Calculations on a substitutionally disordered alloy of Nb0.733Ni0.267B in Cmcm with r²SCAN yield an enthalpy of formation of -0.54 eV per atom.